First-principles data

Task: estimate the DFT-r2SCAN result for the (20-1) surface of Y2O2(SO4) (space group C2/c) (ending in 2 O over O, from the bulk band edges).
Answer: surface ionization energy 7.09 eV

Q: What does DFT-r2SCAN give for a (112̄0) slab of silver indium telluride (AgInTe₂) (space group P3m1) (film thickness 9.1 Å)?
A: The surface ionization energy is 5.33 eV.

Task: estimate the DFT-HSE06 result for ordered Cd₀.₇₅Zn₀.₂₅Te(010) (space group Pmc2₁) (film thickness 15.6 Å).
Answer: surface ionization energy 5.70 eV

Q: What does HISS+SOC give for Pb₄SnSe₅(100) (space group C2/m) (film thickness 12.4 Å)?
A: The surface ionization energy is 5.03 eV.

Task: estimate the DFT-r2SCAN result for KZn₄P₃(101̄4) (space group R3̄m).
Answer: surface ionization energy 3.66 eV

Task: estimate the DFT-HSE06 result for the (110) surface of NiMnO2F2 (space group P2/c) (ending in F over O, from the bulk band edges).
Answer: surface ionization energy 8.40 eV

Q: What does DFT-r2SCAN give for Ag₂PdF₄(010) (space group P2₁/c) (film thickness 13.1 Å)?
A: The surface ionization energy is 6.10 eV.

Task: estimate the DFT-r2SCAN result for RbEr₂Cu₃S₅(001) (space group Cmcm) (terminated by S over Er, from the bulk band edges) (remark: 4f levels left out).
Answer: surface ionization energy 4.35 eV